DFT results

GGA-PBEsol run on Y-Co-Al compound YCo3Al2 [P6/mmm] finished: unit cell volume (Z = 1) = 85.74 Å³
r2SCAN+rVV10 run on B2S3 [P21/c] finished: unit cell volume (Z = 8) = 787.6 Å³, volume per atom = 19.69 Å³
r2SCAN+rVV10 run on Zr-Ir-Ni-Zn compound Zr3IrNi2Zn3 [P-62m] finished: unit cell volume (9 atoms) = 141.4 Å³
r2SCAN+D4 run on Bi3Te2Se [P-3m1] finished: unit cell volume = 404.5 Å³, number of formula units Z = 2
HSE run on cesium copper fluoride CsCuF4 [P-62m] finished: unit cell volume = 308.9 Å³, number of atoms in the cell = 18
HSE run on Cr-Al compound Cr7Al2 [P-3m1] finished: unit cell volume (9 atoms) = 105.7 Å³
r2SCAN+rVV10 run on Y2Se3 [P21/m] finished: unit cell volume = 288.9 Å³, number of atoms in the cell = 10
MACE-MPA-0 (machine-learned potential) run on Cd2STe [R-3m] finished: unit cell volume (hexagonal axes) = 297.4 Å³, number of formula units Z = 3, volume per atom = 24.78 Å³